PBEsol+D3(BJ) run on gamma-Sr2GeSe4 finished: conventional cell volume = 748.9 Å³, number of formula units Z = 4, volume per atom = 26.75 Å³